Simulation summary

r2SCAN gives cubic gallium antimonide a net magnetic moment per formula unit of 0.00 μB.

r2SCAN predicts that CuTaS3 in Pnma has a net magnetic moment per formula unit of 0.00 μB.

r2SCAN gives Ho3CoI3 in P21/m (remark: 4f moments left out) a net magnetic moment per formula unit of 0.00 μB.

r2SCAN+rVV10 gives Sc2RuAl in Fm-3m a net magnetic moment per formula unit of 0.00 μB.